DFT results

According to r²SCAN+U, CoCrF6 (P-1) (at T = 300 K) has an a-axis κ_ph within one 100 nm crystallite of 6.3 W/m-K, an intragranular κ_lat along the b axis (grain size 100 nm) of 6.7 W/m-K and a lattice contribution to the thermal conductivity along c within one grain of size 100 nm of 8.7 W/m-K. At the r2SCAN level, ordered Mg0.5Zn0.5S (P-4m2) (at T = 600 K) shows an a-axis κ_ph within one 100 nm crystallite of 5.6 W/m-K, an intragranular κ_lat along the b axis (grain size 100 nm) of 5.6 W/m-K and a lattice contribution to the thermal conductivity along c within one grain of size 100 nm of 3.5 W/m-K. At the r2SCAN level, O4PtTi (I41md) (at T = 600 K) shows an a-axis κ_ph within one 100 nm crystallite of 5.0 W/m-K, an intragranular κ_lat along the b axis (grain size 100 nm) of 5.0 W/m-K and a lattice contribution to the thermal conductivity along c within one grain of size 100 nm of 5.1 W/m-K. At the r²SCAN+rVV10 level, ZnInGaTeSe3 (P1) (at 600 K) shows an a-axis κ_ph within one 100 nm crystallite of 1.5 W/m-K, an intragranular κ_lat along the b axis (grain size 100 nm) of 1.5 W/m-K and a lattice contribution to the thermal conductivity along c within one grain of size 100 nm of 1.9 W/m-K. At the r²SCAN+rVV10 level, Ba2Mg2As2O (P63/mmc) (at 300 K) shows an a-axis κ_ph within one 100 nm crystallite of 3.0 W/m-K, an intragranular κ_lat along the b axis (grain size 100 nm) of 3.0 W/m-K and a lattice contribution to the thermal conductivity along c within one grain of size 100 nm of 2.0 W/m-K. At the r2SCAN level, O5SiSnSr (C2/c) (at T = 600 K) shows an a-axis κ_ph within one 100 nm crystallite of 1.4 W/m-K, an intragranular κ_lat along the b axis (grain size 100 nm) of 1.6 W/m-K and a lattice contribution to the thermal conductivity along c within one grain of size 100 nm of 1.4 W/m-K. According to r2SCAN, Ag2Al2S3Se (C2) (at T = 300 K) has an a-axis κ_ph within one 100 nm crystallite of 0.78 W/m-K, an intragranular κ_lat along the b axis (grain size 100 nm) of 0.69 W/m-K and a lattice contribution to the thermal conductivity along c within one grain of size 100 nm of 0.76 W/m-K. According to r2SCAN, BaCdO2 (Pnma) (at T = 300 K) has an a-axis κ_ph within one 100 nm crystallite of 2.6 W/m-K, an intragranular κ_lat along the b axis (grain size 100 nm) of 3.0 W/m-K and a lattice contribution to the thermal conductivity along c within one grain of size 100 nm of 2.5 W/m-K. According to r2SCAN, CaSnV2O8 (C2/m) (at 300 K) has an a-axis κ_ph within one 100 nm crystallite of 2.6 W/m-K, an intragranular κ_lat along the b axis (grain size 100 nm) of 4.6 W/m-K and a lattice contribution to the thermal conductivity along c within one grain of size 100 nm of 3.0 W/m-K. At the r2SCAN level, kilchoanite (Ca3O7Si2) (at T = 600 K) shows an a-axis κ_ph within one 100 nm crystallite of 1.4 W/m-K, an intragranular κ_lat along the b axis (grain size 100 nm) of 1.5 W/m-K and a lattice contribution to the thermal conductivity along c within one grain of size 100 nm of 1.5 W/m-K. At the r²SCAN+rVV10 level, FO3Tc (P21/c) (at T = 300 K) shows an a-axis κ_ph within one 100 nm crystallite of 0.91 W/m-K and a lattice contribution to the thermal conductivity along c within one grain of size 100 nm of 1.7 W/m-K. At the r²SCAN+rVV10 level, AgAs3Sn2 (Cc) (at T = 600 K) (remark: metallic, and in good metals electrons carry most of the heat; the lattice part leaves out scattering by electrons, so may be too high) shows an a-axis κ_ph within one 100 nm crystallite of 0.99 W/m-K, an intragranular κ_lat along the b axis (grain size 100 nm) of 0.93 W/m-K and a lattice contribution to the thermal conductivity along c within one grain of size 100 nm of 1.1 W/m-K. At the r2SCAN level, Ag5BS4 (Pmmn) (at T = 300 K) shows an a-axis κ_ph within one 100 nm crystallite of 0.81 W/m-K, an intragranular κ_lat along the b axis (grain size 100 nm) of 0.56 W/m-K and a lattice contribution to the thermal conductivity along c within one grain of size 100 nm of 0.55 W/m-K. At the r²SCAN+rVV10 level, GaSeSi (R-3m) (at T = 300 K) shows an a-axis κ_ph within one 100 nm crystallite of 16 W/m-K, an intragranular κ_lat along the b axis (grain size 100 nm) of 16 W/m-K and a lattice contribution to the thermal conductivity along c within one grain of size 100 nm of 0.82 W/m-K. According to r2SCAN, GaPd2SbZr2 (I-42d) (at T = 600 K) has an a-axis κ_ph within one 100 nm crystallite of 4.0 W/m-K, an intragranular κ_lat along the b axis (grain size 100 nm) of 4.0 W/m-K and a lattice contribution to the thermal conductivity along c within one grain of size 100 nm of 3.8 W/m-K. According to r²SCAN+U, Ba2Sr2Fe4O11 (Cmmm) (at 600 K) (remark: metallic, and in good metals electrons carry most of the heat; the lattice part leaves out scattering by electrons, so may be too high) has an a-axis κ_ph within one 100 nm crystallite of 1.8 W/m-K, an intragranular κ_lat along the b axis (grain size 100 nm) of 1.6 W/m-K and a lattice contribution to the thermal conductivity along c within one grain of size 100 nm of 2.3 W/m-K. According to r²SCAN+rVV10, BiCa2F (P21/c) (at T = 300 K) has an a-axis κ_ph within one 100 nm crystallite of 1.0 W/m-K, an intragranular κ_lat along the b axis (grain size 100 nm) of 1.1 W/m-K and a lattice contribution to the thermal conductivity along c within one grain of size 100 nm of 1.1 W/m-K. According to r²SCAN+U, DyCoO3 (Pnma) (at 600 K) has an a-axis κ_ph within one 100 nm crystallite of 3.7 W/m-K, an intragranular κ_lat along the b axis (grain size 100 nm) of 3.6 W/m-K and a lattice contribution to the thermal conductivity along c within one grain of size 100 nm of 3.4 W/m-K. At the r2SCAN level, Cu2FeS4Si (I-42m) (at T = 600 K) shows an a-axis κ_ph within one 100 nm crystallite of 2.1 W/m-K, an intragranular κ_lat along the b axis (grain size 100 nm) of 2.1 W/m-K and a lattice contribution to the thermal conductivity along c within one grain of size 100 nm of 1.8 W/m-K. According to r²SCAN+rVV10, AsBaMgSbSr (Cmc21) (at T = 300 K) has an a-axis κ_ph within one 100 nm crystallite of 2.0 W/m-K, an intragranular κ_lat along the b axis (grain size 100 nm) of 0.90 W/m-K and a lattice contribution to the thermal conductivity along c within one grain of size 100 nm of 1.6 W/m-K. At the r²SCAN+U level, Cu2Mn3NiO8 (R-3m) (at T = 600 K) shows an a-axis κ_ph within one 100 nm crystallite of 2.3 W/m-K, an intragranular κ_lat along the b axis (grain size 100 nm) of 2.3 W/m-K and a lattice contribution to the thermal conductivity along c within one grain of size 100 nm of 2.4 W/m-K. According to r2SCAN, yavapaiite-type BaGeO8P2 (C2/m) (at T = 300 K) has an a-axis κ_ph within one 100 nm crystallite of 2.4 W/m-K, an intragranular κ_lat along the b axis (grain size 100 nm) of 4.3 W/m-K and a lattice contribution to the thermal conductivity along c within one grain of size 100 nm of 1.7 W/m-K. At the r2SCAN level, BaCa4Cu2N4 (P4/ncc) (at T = 600 K) shows an a-axis κ_ph within one 100 nm crystallite of 1.5 W/m-K, an intragranular κ_lat along the b axis (grain size 100 nm) of 1.5 W/m-K and a lattice contribution to the thermal conductivity along c within one grain of size 100 nm of 2.2 W/m-K. At the r²SCAN+U level, RbAg2FeV2O8 (P-3) (at 300 K) shows an a-axis κ_ph within one 100 nm crystallite of 1.5 W/m-K, an intragranular κ_lat along the b axis (grain size 100 nm) of 1.5 W/m-K and a lattice contribution to the thermal conductivity along c within one grain of size 100 nm of 1.0 W/m-K.